Q: What does DFT (PBEsol) give for Al5PbRu6 (Cmmm, #65)?
A: The cell volume V (24 atoms) is 335.5 Å³.

Task: estimate the r2SCAN+D4 result for arsenic(III) fluoride (R3c, #161).
Answer: cell volume V (hexagonal axes) 404.9 Å³ and number of atoms in the cell 24

Q: What does r2SCAN+D3(BJ) give for HfTiSnS6 (Cm)?
A: The unit-cell volume is 389.2 Å³ and the number of atoms in the cell is 18.

Q: What does DFT (r2SCAN) give for RuTa5 (P4/mmm, #123)?
A: The volume of the conventional unit cell (Z = 1) is 103.1 Å³ and the volume per atom is 17.18 Å³.

Task: estimate the hybrid DFT (HSE06) result for rocksalt yttrium monoantimonide.
Answer: cell volume (Z = 4) 237.4 Å³

Q: What does MS2 give for AuMn (Pm-3m) (remark: not the ground state)?
A: The volume of the conventional unit cell is 32.44 Å³, the number of formula units Z is 1 and the volume per atom is 16.22 Å³.

Task: estimate the DFT-LDA result for Pb2Sn2Te5Zn (P3m1, #156).
Answer: unit cell volume 311.0 Å³, number of atoms in the cell 10 and volume per atom 31.10 Å³

Task: estimate the PET-OMat-S (machine-learned potential) result for IrMgRuSn (F-43m, #216).
Answer: volume of the unit cell 254.8 Å³ and number of atoms in the cell 16

Q: What does r2SCAN+U give for MgMo3O6 (Pc, #7)?
A: The volume of the conventional unit cell is 231.0 Å³, the number of atoms in the cell is 20 and the volume per atom is 11.55 Å³.

Q: What does rev-vdW-DF2 give for Sn2SeI2 (R-3m)?
A: The volume of the unit cell (hexagonal axes) is 524.9 Å³ and the number of formula units Z is 3.

Q: What does DFT (r2SCAN) give for rocksalt sodium bromide (Fm-3m, #225) (remark: doubtful: the differences between the cells may be largely numerical noise or rounding)?
A: The unit cell volume (8 atoms) is 209.6 Å³ and the volume per atom is 26.20 Å³.

Q: What does DFT (r2SCAN) give for Al4HgPt10Zn (Immm, #71)?
A: The unit cell volume is 479.7 Å³, the number of formula units Z is 2 and the volume per atom is 14.99 Å³.

Q: What does PET-OMat-S (machine-learned potential) give for Mg2SeTe (I-42d)?
A: The unit cell volume (16 atoms) is 488.2 Å³.

Task: estimate the SevenNet-l3i5 (machine-learned potential) result for Sb3Sn (R-3m, #166).
Answer: unit cell volume (hexagonal axes, Z = 6) 761.0 Å³

Q: What does GFN1-xTB (tight binding) give for As2Ga3P (Pmm2, #25)?
A: The unit cell volume is 281.9 Å³ and the number of atoms in the cell is 12.

Task: estimate the PET-MAD-S 1.6 (machine-learned potential) result for wurtzite ZnTe (P63mc).
Answer: cell volume 114.1 Å³, number of formula units Z 2 and volume per atom 28.52 Å³

Task: estimate the r2SCAN+rVV10 result for PtGeO2 (P4/nmm).
Answer: cell volume (8 atoms) 99.39 Å³ and volume per atom 12.42 Å³

Task: estimate the DFT (PBEsol) result for half-Heusler PdSbY (F-43m, #216).
Answer: unit cell volume 276.1 Å³ and number of formula units Z 4

Q: What does DFT (PBEsol) give for ErIr4Sr (F-43m, #216)?
A: The cell volume is 430.9 Å³ and the number of atoms in the cell is 24.

Task: estimate the DFT (PBEsol) result for Cu3Au-type Ir3Nb.
Answer: cell volume (4 atoms) 58.48 Å³ and volume per atom 14.62 Å³

Task: estimate the DFT-LDA result for AlIn2NSb2 (P3m1, #156).
Answer: cell volume 149.6 Å³ and number of formula units Z 1

Q: What does DFT-LDA give for CrV (Pm-3m, #221)?
A: The unit cell volume (Z = 1) is 23.29 Å³.

Task: estimate the PET-OMat-S (machine-learned potential) result for Co6MoW (Cmmm, #65).
Answer: cell volume 186.7 Å³ and number of formula units Z 2

Task: estimate the DFT (PBEsol) result for CdHgSTe (Cm).
Answer: conventional cell volume 469.9 Å³, number of formula units Z 4 and volume per atom 29.37 Å³

Q: What does DFT (r2SCAN) give for Sc3Sn3Si2 (P-62m)?
A: The unit cell volume (Z = 1) is 168.9 Å³.

Task: estimate the DFT (PBEsol) result for Hg4Zn2S3Te3 (P3m1) (remark: doubtful).
Answer: unit-cell volume (Z = 1) 332.0 Å³

Task: estimate the PET-OMat-S (machine-learned potential) result for Al3BN3P (P3m1, #156).
Answer: volume of the conventional unit cell (Z = 1) 88.92 Å³

Task: estimate the PET-OMat-S (machine-learned potential) result for BInNP (R3m, #160).
Answer: cell volume (hexagonal axes, Z = 3) 169.4 Å³ and volume per atom 14.11 Å³

Task: estimate the PET-OMAD-S (machine-learned potential) result for BiLuPt (P4_2/mmc, #131).
Answer: cell volume V 148.2 Å³, number of atoms in the cell 6 and volume per atom 24.71 Å³

Task: estimate the DFT (r2SCAN) result for Cu3Sc4Zn (Pmmm, #47).
Answer: unit cell volume 138.6 Å³, number of atoms in the cell 8 and volume per atom 17.33 Å³

Q: What does DFT (PBEsol) give for CoCuAl2 (Cmme)?
A: The volume of the conventional unit cell (16 atoms) is 193.9 Å³.

Q: What does DFT (PBEsol) give for Au5Ba (P6/mmm, #191)?
A: The unit-cell volume is 128.9 Å³ and the number of atoms in the cell is 6.